Cs2SrMnBr6 (space group P-3m1, #164) by r2SCAN+U+rVV10 => net magnetic moment 0.00 μB/formula unit
tetragonal TiRh by vdW-DF-cx => net magnetic moment 0.00 μB/formula unit